crystal	space group	method	G_H [GPa]	VRH Young's modulus [GPa]	C11 [GPa]	C12 [GPa]	C13 [GPa]	C33 [GPa]
InGa2Al3Sb6	P3m1	GGA-PBEsol	26.61	67.89	88.96	35.28	24.92	105.7